Formula; Symmetry; Functional; Separation of the two highest valence bands in the VBM spin channel [eV]
MnRb₂H₆; Fm-3m; DFT (r2SCAN); 0.00
CuAgRbF₆; C2; DFT (r2SCAN); 0.29